We ran r²SCAN on the (02-21) surface of Ti7Sn4 (R-3m) (remark: on (02−21), next to Ti, at a higher saddle than the lowest, with the bond at 1.29 Å) and found that its energy of the H2O dissociation transition state with the r2SCAN functional is -0.508 eV.